{"compound": "orthorhombic TaRu", "space_group": "Cmmm, no. 65", "method": "DFT (r2SCAN)", "size of the Ru NMR quadrupolar coupling CQ [MHz]": 19.5, "highest Ru NQR frequency [MHz]": 5.79}
{"compound": "hexagonal RbScO2", "space_group": "P63/mmc, no. 194", "method": "DFT (r2SCAN)", "size of the Sc NMR quadrupolar coupling CQ [MHz]": 18.2, "highest Sc NQR frequency [MHz]": 3.89, "principal component of the electric field gradient at the oxygen site [×10²¹ V/m²]": -0.28, "asymmetry parameter η of the O EFG tensor": 0.00, "size of the O NMR quadrupolar coupling CQ [MHz]": 0.174, "highest O NQR frequency [MHz]": 0.052}
{"compound": "Li3Mg2BrO6", "space_group": "C2/m", "method": "DFT (r2SCAN)", "size of the Br NMR quadrupolar coupling CQ [MHz]": 13.2, "highest Br NQR frequency [MHz]": 6.93}
{"compound": "tetragonal Hf4PdAl", "space_group": "I422, no. 97", "method": "DFT (r2SCAN)", "size of the Pd NMR quadrupolar coupling CQ [MHz]": 8.20, "highest Pd NQR frequency [MHz]": 2.46, "principal component of the electric field gradient at the aluminum site [×10²¹ V/m²]": 2.03, "asymmetry parameter η of the Al EFG tensor": 0.00, "size of the Al NMR quadrupolar coupling CQ [MHz]": 7.19, "highest Al NQR frequency [MHz]": 2.16}
{"compound": "orthorhombic CrGeOS", "space_group": "Amm2, no. 38", "method": "r2SCAN+rVV10", "size of the Ge NMR quadrupolar coupling CQ [MHz]": 68.5, "highest Ge NQR frequency [MHz]": 11.4, "principal component of the electric field gradient at the oxygen site [×10²¹ V/m²]": -3.89, "asymmetry parameter η of the O EFG tensor": 0.14, "size of the O NMR quadrupolar coupling CQ [MHz]": 2.41, "highest O NQR frequency [MHz]": 0.719}
{"compound": "tetragonal Cu2PdGeS4", "space_group": "I-42m, no. 121", "method": "DFT (r2SCAN)", "size of the Ge NMR quadrupolar coupling CQ [MHz]": 3.21, "highest Ge NQR frequency [MHz]": 0.535, "principal component of the electric field gradient at the sulfur site [×10²¹ V/m²]": 10.4, "asymmetry parameter η of the S EFG tensor": 0.41, "size of the S NMR quadrupolar coupling CQ [MHz]": 17.5, "highest S NQR frequency [MHz]": 8.97}
{"compound": "monoclinic KSrScSi2O7", "space_group": "P21/c, no. 14", "method": "DFT (r2SCAN)", "size of the Sr NMR quadrupolar coupling CQ [MHz]": 31.5, "highest Sr NQR frequency [MHz]": 4.95, "principal component of the electric field gradient at the scandium site [×10²¹ V/m²]": -1.38, "asymmetry parameter η of the Sc EFG tensor": 0.32, "size of the Sc NMR quadrupolar coupling CQ [MHz]": 7.33, "highest Sc NQR frequency [MHz]": 1.56}
{"compound": "monoclinic MgNiPuO6", "space_group": "C2/c, no. 15", "method": "r2SCAN+U", "size of the Ni NMR quadrupolar coupling CQ [MHz]": 18.6, "highest Ni NQR frequency [MHz]": 9.31}
{"compound": "tetragonal AgCuVO4", "space_group": "I-4, no. 82", "method": "r2SCAN+U", "size of the O NMR quadrupolar coupling CQ [MHz]": 2.78, "highest O NQR frequency [MHz]": 0.736}
{"compound": "La2CoPdO6", "space_group": "P21/c", "method": "r2SCAN+U", "size of the Co NMR quadrupolar coupling CQ [MHz]": 88.3, "highest Co NQR frequency [MHz]": 18.8}
{"compound": "CsNpV2O8", "space_group": "C2/m", "method": "r2SCAN+U", "size of the V NMR quadrupolar coupling CQ [MHz]": 3.38, "highest V NQR frequency [MHz]": 0.651}
{"compound": "monoclinic LiAlAs2O7", "space_group": "C2, no. 5", "method": "DFT (r2SCAN)", "size of the Al NMR quadrupolar coupling CQ [MHz]": 1.99, "highest Al NQR frequency [MHz]": 0.595, "principal component of the electric field gradient at the arsenic site [×10²¹ V/m²]": 12.0, "asymmetry parameter η of the As EFG tensor": 0.15, "size of the As NMR quadrupolar coupling CQ [MHz]": 90.0, "highest As NQR frequency [MHz]": 45.2}